LDA+SOC run on ZrZnCuIn (F-43m, No. 216) finished: volume of the unit cell (16 atoms) = 259.5 Å³, volume per atom = 16.22 Å³